Simulation summary

At the r2SCAN level, lead palladium oxide (PbPdO₂) (Imma) shows a unit-cell volume of 243.8 Å³ and a number of formula units Z of 4. According to r2SCAN, the Na-In-Bi compound Na₂InBi (Cmcm) has a unit cell volume of 468.4 Å³, a number of atoms in the cell of 16 and a volume per atom of 29.27 Å³. According to r2SCAN, lithium copper silicide (Li₇Cu₄Si₄) (P-4m2) has a cell volume (Z = 1) of 190.1 Å³. At the GFN1-xTB (tight binding) level, InGa₃P₂As₂ (R3m) shows a unit cell volume (hexagonal axes) of 566.7 Å³ and a number of formula units Z of 3.